We ran DD-RSH-CAM on P vacancy in MgBeSi2P4 (space group I-4) (remark: further charges may be stable) and found that its transition level above valence band (+3/+1) is 0.13 eV, its transition level below conduction band (+3/+1) is 1.96 eV, its transition level above valence band (+1/0) is 0.96 eV, its transition level below conduction band (+1/0) is 1.13 eV, its transition level above valence band (0/-1) is 1.45 eV and its transition level below conduction band (0/-1) is 0.64 eV.
We ran r2SCAN on tetragonal AgAsPd₅ (space group P4/mmm) and found that its states at the Fermi level is 0.38 per eV per atom.
When hexagonal AsCs₂Na (space group P6₃/mmc) is calculated with r2SCAN+rVV10, the electron effective mass is 0.20 electron masses.
In the lab, AgInS2 (I-42d) shows a band gap of 1.87 eV (tetragonal chalcopyrite). When tetragonal AgInS₂ is calculated with BEEF-vdW, the computed least direct gap is 0.48 eV.
We ran PBEsol on tetragonal Al₃Co₄Ta (space group I4/mmm) (remark: without LO-TO splitting) and found that its highest zone-center phonon is 380 cm⁻¹.
When conduction electrons in orthorhombic RuSi₂ (space group Cmce) is calculated with HSE06 with spin–orbit coupling, the Seebeck coefficient at 900 K (doping 1e+18 per cm³) is -720 μV/K, the Seebeck coefficient at 900 K (doping 1e+19 per cm³) is -547 μV/K, the Seebeck coefficient at 900 K (doping 1e+20 per cm³) is -355 μV/K and the Seebeck coefficient at 900 K (doping 1e+21 per cm³) is -191 μV/K.
When KNa2MnS4 (space group I-42m) is calculated with r2SCAN+rVV10, the electron effective mass is 2.60 electron masses.
When triclinic H₇NaO₁₆S₄ (space group P1) is calculated with r2SCAN+rVV10, the energy above hull is 0.0 meV/atom, the cohesive energy is 4.03 eV/atom and the density is 2.28 g/cm³.
When monoclinic Ag₅Cl₆Fr (space group C2/m) is calculated with r2SCAN+rVV10, the mean Bader basin volume (Fr) is 37.3 Å³, the mean Bader basin volume (Ag) is 21.1 Å³ and the mean Bader basin volume (Cl) is 25.8 Å³.
When tetragonal Ge₂MnSc₂ (space group P4/mbm) is calculated with r2SCAN, the permittivity at 633 nm (ε1) is 4.4 and the permittivity at 633 nm (ε2) is 13.
We ran r2SCAN on monoclinic K₃NpO₆Sr₂ (space group C2/m) and found that its site moments (Np) is 1.85 μB.
We ran r2SCAN on Mo3NiPtN (space group P213) and found that its elastic constant (C11) is 486 GPa, its elastic constant (C12) is 215 GPa and its elastic constant (C44) is 157 GPa.